Calculations on O$_{2}$Si (Ia$\bar{3}$d) (biaxially strained by -1.5% in the (111) plane) with non-SCC DFTB (tight binding) yield an energy relative to the unstrained structure of 2.949 meV atom⁻¹ and a ⟨σ$_{∥}$⟩ (tension positive) of -1.824 GPa.
Calculations on ordered Ga$_{0.75}$Al$_{0.25}$N (I$\bar{4}$2m) with CHGNet 0.3.0 (machine-learned potential) yield a frequency of the lowest Γ-point optical mode (negative values denote imaginary frequencies) of 155.5 1/cm.
With DFT-r2SCAN, we obtain for Ga$_{2}$Y (Cmcm) (lattice fixed to that of ScGa$_{2}$) a frequency of the lowest Γ-point optical mode (negative values denote imaginary frequencies) of 11.86 1/cm.
Calculations on a sheet of In2TeSe (P-3m1) (2 layers) with DFT (LDA) yield a cleavage energy E$_{cl}$ of 0.2 J m-2.
Calculations on ordered Mg$_{0.2}$Zn$_{0.8}$Te (P3m1) with derived from AMSET without the carriers' screening of phonons (r2SCAN's bands fitted to HSE06's, with spin-orbit coupling), and from the phonons' Boltzmann equation (r2SCAN+rVV10) yield a ZT_max (n-type, T = 900 K, κ$_{ph}$ scaled from 300 K) of 0.24.
With DFT-r2SCAN, we obtain for crystalline Hf3Nb on amorphous ZrO2 with 7 O/nm² between them (remark: a learned potential made the glass) a work function of the separated electrode of 3.876 eV and a work of adhesion W$_{ad}$ for rigid separation of 3.111 J m-2.
With DFT-HSE06, we obtain for a vacant Si site complexed with a Ti substitutional on Hf in HfO$_{4}$Si (I4$_{1}$/amd) (remark: Ti_Hf–v_Si can rearrange into a lower defect; v_Si can rearrange into a lower defect) a pairing energy (Ti$_{\mathrm{Hf}}^{0}$ + Va$_{\mathrm{Si}}^{-1}$ -> (Ti$_{\mathrm{Hf}}$-Va$_{\mathrm{Si}}$)$^{-1}$, isolated defects minus complex) of 0.87 eV and a pairing energy (Ti$_{\mathrm{Hf}}^{0}$ + Va$_{\mathrm{Si}}^{-3}$ -> (Ti$_{\mathrm{Hf}}$-Va$_{\mathrm{Si}}$)$^{-3}$, isolated defects minus complex) of 1.30 eV.
With DFT-HSE06, we obtain for holes in half-Heusler ErNiSb a peak thermoelectric power factor per relaxation time at 300 K of 9.0 ×10¹⁰ W/(m K² s), a peak thermoelectric power factor per relaxation time at 600 K of 23 ×10¹⁰ W/(m K² s) and a peak thermoelectric power factor per relaxation time at 900 K of 41 ×10¹⁰ W/(m K² s).
Calculations on CMg$_{2}$Y$_{4}$ (Cmmm) with DFT-r2SCAN yield a free-carrier plasma frequency of 0.95 eV, an rms band velocity at the Fermi level of 1.50 ×10⁵ m/s, a ρλ of 94.3 ×10⁻¹⁶ Ω m², a lowest Drude plasma frequency of 0.88 eV, a max. plasma freq. of 1.05 eV and a ρλ product along the best axis of 76.7 ×10⁻¹⁶ Ω m².
With r2SCAN+rVV10, we obtain for the Cu(001)–tetragonal zirconia-type HfO$_{2}$(101) interface an interface spacing of 1.71 Å.
With DFT-r2SCAN, we obtain for CuHf$_{2}$In (P4/mmm) a partial DOS of Hf 5d states at E$_{F}$ per eV and Hf atom of 0.98, a partial DOS of Cu 3d states at E$_{F}$ per eV and Cu atom of 0.11, a partial DOS of In 5s states at E$_{F}$ per eV and In atom of 0.007 and a partial DOS of In 5p states at E$_{F}$ per eV and In atom of 0.13.
With DFT-r2SCAN, we obtain for CrMo$_{2}$S$_{4}$ (C2/c) a magnetic moment per atom of 0.0 μ_B/atom.
Calculations on AgLuO$_{2}$ (P6$_{3}$/mmc) (+3.38% shear, axes [0001] and [1$\bar{1}$00]) with DFT-HSE06 yield an average nearest-neighbour interatomic distance of 2.111 Å, a d$_{min}$(Lu–first shell) of 2.243 Å and a longest Lu bond length in the first coordination shell of 2.244 Å.
Calculations on interstitial Sb in CuAu-ordered GaSb$_{0.5}$As$_{0.5}$ (in the growth environment that most promotes this defect) with r2SCAN+rVV10 with HSE06 band edges yield an E$_{form}$ at the VBM (q = +1) of 3.04 eV.
With DFT-r2SCAN, we obtain for B$_{3}$KO$_{9}$Zn$_{4}$ (P2/c) an energy of cohesion of 5.09 eV atom⁻¹.
Calculations on a neutral vacant H site (site 1 of 2) in hilgardite-1A (B$_{5}$Ca$_{2}$ClH$_{2}$O$_{10}$) (P1) (40-atom simulation cell) with RS-DDH yield a calculated widest DOS gap near the Fermi level E$_{F}$ of 4.588 eV, a calculated HOMO-LUMO energy gap ΔE$_{HL}$ of 3.875 eV, a total magnetic moment per cell of 1 Bohr magnetons and a largest atomic spin magnetic moment of 0.560 Bohr magnetons.